Simulation summary

When tetragonal HfBa2Se4 (I4/mmm, #139) is calculated with HSE12, the theoretical direct band gap is 1.609 eV.

We ran r2SCAN+rVV10 on trigonal MgTlKBr6 (P-31c, #163) and found that its centroid of the occupied Br 4p PDOS (E_VBM = 0) is -1.10 eV.

We ran r2SCAN on tetragonal GaNi2Ti2Sb(101) (I-42d, #122) (TiSb termination above Ni and TiGa, from the bulk band edges) and found that its conduction band minimum below the vacuum level is 3.96 eV.

We ran r2SCAN on tetragonal Sc4La (I4/m, #87) and found that its elastic constant C16 is -20.4 GPa.